ZnGe<sub>2</sub>F<sub>6</sub> in No. 15 by r2SCAN+rVV10 and r2SCAN → hole Fröhlich coupling constant 6.50, ⟨ħω_LO⟩ 40 meV
ZnIn<sub>2</sub>Te<sub>4</sub> in No. 111 by r2SCAN+rVV10 and r2SCAN → hole Fröhlich coupling constant 0.569, polaron binding energy for holes 11 meV, effective mass of the hole polaron 0.56 m0, ⟨ħω_LO⟩ 20 meV
La6Al2GeS14 in P3 by r2SCAN → hole Fröhlich coupling constant 1.85, polaron binding energy for holes 64 meV, effective mass of the hole polaron 1.2 m0, ⟨ħω_LO⟩ 33 meV
GaAl<sub>2</sub>As<sub>3</sub> in No. 9 by r2SCAN → hole Fröhlich coupling constant 0.256, polaron binding energy for holes 11 meV, effective mass of the hole polaron 0.50 m0, ⟨ħω_LO⟩ 43 meV
WO<sub>2</sub>(SeO<sub>3</sub>) in No. 9 by r2SCAN → hole Fröhlich coupling constant 4.25, polaron binding energy for holes 275 meV, ⟨ħω_LO⟩ 62 meV
W<sub>2</sub>MoS<sub>6</sub> in No. 187 by r2SCAN+rVV10 and r2SCAN → hole Fröhlich coupling constant 0.005, polaron binding energy for holes 0.26 meV, effective mass of the hole polaron 0.75 m0
BiScS<sub>2</sub> in No. 1 by r2SCAN+rVV10 and r2SCAN → hole Fröhlich coupling constant 0.714, polaron binding energy for holes 22 meV, effective mass of the hole polaron 0.26 m0, ⟨ħω_LO⟩ 31 meV
Ba<sub>2</sub>CePtO<sub>6</sub> in No. 225 by r2SCAN → hole Fröhlich coupling constant 2.89, polaron binding energy for holes 143 meV, ⟨ħω_LO⟩ 48 meV
RbC<sub>2</sub>O<sub>2</sub> in No. 12 by r2SCAN → hole Fröhlich coupling constant 11.4, ⟨ħω_LO⟩ 31 meV